When Y2Ni3Si5 (No. 72) is calculated with DFT (r2SCAN), the bulk modulus is 143 GPa.
When SrCuAs (No. 187) is calculated with PET-MAD-S 1.6 (machine-learned potential), the bulk modulus is 58 GPa.